monoclinic Al1 S4 Sr1 Y1 [P2_1/m]
functional: DFT-r2SCAN
unit-cell volume (14 atoms): 331.2 Å³
volume per atom: 23.66 Å³

tetragonal Mo8 Ni1 [I4/mmm]
functional: PET-OMat-S (machine-learned potential)
unit cell volume: 275.6 Å³
number of formula units Z: 2